Compound, Space group, Case, Theory, Theoretical largest spacing between adjacent energy levels near the Fermi level [eV], Theoretical gap between the highest occupied and lowest unoccupied levels [eV]
NaBiZr2O6, R3, "Sn_Bi center, 1 out of 4", r2SCAN+rVV10, 1.552, 0.694